## orthorhombic Zr4N4BrClI2 [Ama2, no. 40]
HSE06+D3 results
unit cell volume (48 atoms): 1114 Å³
volume per atom: 23.21 Å³

## chalcopyrite CdSnP2 [I-42d]
HSE06 results
unit cell volume (Z = 4): 407.9 Å³
volume per atom: 25.49 Å³

## monoclinic Co8GeSi7 [Cm, no. 8]
PBEsol results
unit cell volume: 366.9 Å³
number of formula units Z: 2

## TcGa2Sn [P42/mnm]
r²SCAN+rVV10 results
unit cell volume (16 atoms): 310.9 Å³